DFT-r2SCAN gives GaCu2BTe4 (#82) (-0.5% axial strain in the [100] direction) a lowest ω_opt(Γ) (< 0 if imaginary) of 63.13 1/cm.
AK13 gives CaSi2O5 (C2/c) (on the lattice of CaGe2O5) an electron effective mass of 0.49 m_0.
DFT-HSE06 gives AgVSi2 (#123) (remark: doubtful) a mean magnitude of the group velocity on the Fermi surface of 3.539 10⁵ m/s.
r²SCAN+rVV10 gives NpCdBa2S5 (#36) a calculated bandgap energy of 1.09 eV.
DFT-r2SCAN gives the (010) face of Nb10Ba9O30 (#2) (terminated by O (out of NbO2) over Ba (out of BaO), 2 O (out of NbO2), BaO, NbO2, BaO, NbO2, BaO, NbO2 and BaO) an electron work function of 2.24 eV.
r²SCAN+rVV10 predicts that ErSmRb2S4 (#10) has an electron mass parallel to the b-axis of 0.48 m_0, a me* (5° from [100]) of 0.54 m_0 and an effective mass of electrons at an angle of 5° to the normal of the ab plane of 0.71 m_0.
DFT-r2SCAN gives Sr(Hf)-Sr(Hf) in hafnium oxide (#29) a (0/-) acceptor level above the valence band of 0.29 eV, a (-/2-) double acceptor level above the valence band of 0.46 eV and a (2-/4-) transition level above the valence band of 0.88 eV.
DFT-r2SCAN gives Sn6RhBa2 (#164) a shear modulus of 25.3 GPa, a Young's modulus E of 62.4 GPa, a Poisson ratio of 0.23, a D_calc of 7.08 g/cm³, a K of 37.3 GPa and a universal anisotropic index of 0.19.
r²SCAN+U+rVV10 predicts that Mn2KCs2Br7 (#139) has a calculated bandgap energy of 3.87 eV.
r²SCAN+rVV10 predicts that Rb3AsCl7 (P4/mbm) has a chlorine 3p band centre (filled states only, valence band top at zero) of -2.19 eV.
DFT-r2SCAN predicts that Zn5AgZr6 (#71) has an optical reflectivity R at 450 nm of 51 %, an optical reflectivity R at 550 nm of 55 %, an optical reflectivity R at 633 nm of 55 % and an optical reflectivity R at 650 nm of 55 %.
DFT-HSE06 predicts that the (101) face of schiavinatoite (NbBO4) (terminated by BO over O, from the bulk band edges) has a VBM depth below vacuum of 8.12 eV.
r²SCAN+D3(BJ) gives carbon monoxide (#62) (at 1 gigapascals) an electron effective mass of 1.17 m_0.
DFT-PBEsol predicts that BaCsAs (#129) has a lowest ω_opt(Γ) (< 0 if imaginary) of 21.34 1/cm.
r²SCAN+rVV10 shifted to the HSE06 gap predicts that C10H8Br2Cl2CuN2 (P21/c) has a refractive index at 589 nm in a direction 17° from the a axis of 1.66, an index of refraction along b at a wavelength of 589 nm of 1.93 and a refractive index (589 nm, 18° from c) of 1.93.
DFT-r2SCAN gives CuRhLaCa (#38) a density of states at the Fermi level of 0.60 per eV per atom.
r²SCAN+U predicts that MnSnO3 (R3c) has an electron effective mass of 0.28 m_0.
DFT-r2SCAN gives PdSrIO6 (#5) a max. atomic-sphere spin moment ms of 0.55 Bohr magnetons.
DFT-r2SCAN gives Al13Ba7 (#164) a K0 of 40 GPa.
DFT-r2SCAN predicts that GaYLa2 (#63) has a shear modulus of 19.1 GPa, a Young's modulus E of 48.0 GPa, a Poisson ratio of 0.26, a D_calc of 5.63 g/cm³, a K of 32.1 GPa and a universal anisotropic index of 1.1.
MACE-MPA-0 (machine-learned potential) gives Ca2SnGeSe4 (P2/m) (-2.25% biaxial strain in the (001) plane) (remark: without LO-TO splitting) a highest-frequency Γ mode without LO–TO splitting of 205 1/cm.
r²SCAN with HSE06 band edges predicts that a V(O) center in Nb2Ca4O9 (#14) (lattice site 4e (0.15, 0.67, 0.6), growth environment where the defect forms most readily) (remark: further charges may be stable; By its imaginary polar vibration the perfect crystal would distort at 0 K, and these numbers are for the undistorted form) has a formation energy for EF in the middle of the band gap of -1.53 eV.
DFT (LDA) gives SrYAu2Cu2 (P-3m1) a DOS within ~0.2 eV of EF of 0.587 states/eV per atom.
DFT-r2SCAN predicts that Al2Pd2La (#139) has a mean atomic volume of 19.9 A^3/atom.